Computed values

Within r²SCAN with spin–orbit coupling, Fe2Co3Ge [P-3m1] is found to have a spin magnetization of 1.84 T.
BiScTe3 [R3m] was studied in r²SCAN with spin–orbit coupling (remark: The undoped crystal's own electrons and holes change the coefficient by 10 μV/K or more up to 10¹⁹ per cm³ at 300 K, up to 10¹⁹ at 600 K and up to 10²⁰ at 900 K, and the second set's often at heavier doping and lower temperature too. Those values hang on the gap, and on giving electrons and holes the same relaxation time. r2SCAN usually makes a gap too narrow. HSE06 gives these bands a gap of 0.02 eV), where its S (undoped, τ ∝ 1/DOS, 300 K) equals 32 uV/K and its S (undoped, τ ∝ 1/DOS, 600 K) equals 24 uV/K.
Within r²SCAN with HSE06 band edges, a S interstitial in lithium orthothioborate (Li3BS3) [Pnma] is found to have a zero-phonon energy for electron capture at a centre of charge +1 of 3.64 eV, a reorganisation energy λ for electron capture by a centre of charge +1 of 0.61 eV, an emission peak energy for radiative electron capture in charge state +1 of 3.03 eV and an emission bandwidth at 300 K for electron capture by a center of charge +1 of 0.47 eV.
Cr3Sb(PO4)4 [Pm] was studied in r²SCAN+U, where its E_form equals -2.29 eV/atom.